compound, space group, method, volume of the unit cell (hexagonal axes) [Å³], number of atoms in the cell, volume per atom [Å³]
Ga7P3As3Sb, "R3m, no. 160", r2SCAN meta-GGA, 943.4, 42, 22.46